First-principles data

Formula; Space group; Functional; K0 [GPa]
Zn2GaPN4; I-4; r²SCAN+rVV10; 204
tetragonal Sr4CaFe2O6S2; P-4m2; r2SCAN; 86